MgGa in Pmma, orthorhombic was studied in DFT-r2SCAN, where its imaginary part of the interband dielectric function at 0.5 eV equals 130, its imaginary part of the interband dielectric function at 0.75 eV equals 66, its imaginary part of the interband dielectric function at 1 eV equals 58, its imaginary part of the interband dielectric function at 1.25 eV equals 25, its imaginary part of the interband dielectric function at 1.5 eV equals 14 and its imaginary part of the interband dielectric function at 2 eV equals 13.